DFT results

[DFT-r2SCAN] YbRuB4 (Pbam): shear modulus μ = 188 GPa, elastic modulus (E) = 440 GPa, Poisson's ratio = 0.17, D_calc = 8.88 g/cm^3, bulk modulus (K) = 222 GPa, A_U = 0.04
[r2SCAN with HSE06 band edges] perovskite YGaO3 (Pnma), Y on Ga's site: 0–0 transition energy for electron capture starting from charge state +1 = 5.00 eV, lattice reorganization energy λ (e⁻ capture, initial q = +1) = 1.38 eV, average vibrational quantum for electron capture by a centre of charge +1 = 50 meV, lower bound on the electron–phonon coupling strength (Huang–Rhys S) for electron capture at defect charge +1 = 27.6, classical energy barrier to non-radiative electron capture by the defect in charge state +1 = 2.37 eV, vertical emission energy for radiative electron capture by the +1 state = 3.62 eV
[a dielectric-dependent hybrid with spin–orbit coupling] PbTiO3/SrTixGe1−xO3 (x = 0.25) heterojunction (substrate: SrTiO3(001)): hole barrier from PbTiO3 into SrTi0.25Ge0.75O3 = 1.034 eV, calculated bandgap of PbTiO3 = 2.410 eV, calculated bandgap of SrTi0.25Ge0.75O3 = 4.123 eV
[AM05] orthorhombic ordered Be2Zr0.5Ti0.5 (Immm) (remark: doubtful: it includes the strain energy of another functional's geometry): formation energy from the elements = -0.12 eV/atom